crystal & symmetry & theory & result \\
\hline
ScAgSe2 & P-42_1m, No. 113 & MS0 & unit-cell volume (8 atoms) 175.8 Å³; volume per atom 21.97 Å³ \\
Sn3Si & P-4m2, No. 115 & GFN1-xTB (tight binding) & unit-cell volume 122.6 Å³; number of formula units Z 1 \\
Co3Ga2Sn2 & R-3m, No. 166 & DFT-r2SCAN & unit-cell volume (hexagonal axes, Z = 3) 309.0 Å³; volume per atom 14.71 Å³ \\
ZnBi2Te & R3m, No. 160 & HSE06+D3(BJ) & unit-cell volume (hexagonal axes, Z = 3) 380.2 Å³; volume per atom 31.68 Å³ \\
WReO6 & P4/mmm, No. 123 & DFT-PBEsol & unit-cell volume 108.7 Å³; number of formula units Z 1; volume per atom 13.58 Å³ \\
VIrGe & F-43m, No. 216 & DFT (LDA) & unit-cell volume 188.3 Å³; number of atoms in the cell 12 \\
MnFeNi & Fmm2, No. 42 & MACE-MPA-0 (machine-learned potential) & unit-cell volume (Z = 4) 136.9 Å³; volume per atom 11.41 Å³ \\
La2ZnNiO6 & R-3 & r2SCAN+U & unit-cell volume (hexagonal axes) 345.3 Å³; number of formula units Z 3 \\
MgO & P4_2/mnm, No. 136 & SOGGA & unit-cell volume (8 atoms) 99.02 Å³; volume per atom 12.38 Å³ \\
Sr3LaAlNb4SiO14 & P2_1, No. 4 & DFT-r2SCAN & unit-cell volume (Z = 2) 645.1 Å³ \\
Ni6AlTe2 & I4mm, No. 107 & DFT-PBEsol & unit-cell volume 252.8 Å³; number of formula units Z 2; volume per atom 14.04 Å³ \\
CoVO4 & Cmcm, No. 63 & r2SCAN+U+rVV10 & unit-cell volume 251.8 Å³; number of formula units Z 4; volume per atom 10.49 Å³ \\